Within r²SCAN, Y2Ta2C3 (C2/m) is found to have a mean imaginary part of the interband dielectric function from 800 to 2500 nm of 17.

Within r²SCAN, Y3Ga3Si2 (Cmcm) is found to have a mean imaginary part of the interband dielectric function from 800 to 2500 nm of 31.